Calculated properties

formula & space group & functional & distance to the next valence band [eV] \\
\hline
monoclinic Cd$_2$Rb$_3$CsGe$_2$ & Pm & DFT (r2SCAN) & 0.45 \\
monoclinic CeNa$_3$Cl$_7$ & Cm & r2SCAN+rVV10 & 0.37 \\
trigonal K$_2$RbH$_3$ & P$\bar{3}$m1 & DFT (r2SCAN) & 0.13 \\
rhombohedral Sn$_3$GeTe$_4$ & R3m & r2SCAN+rVV10 & 0.00 \\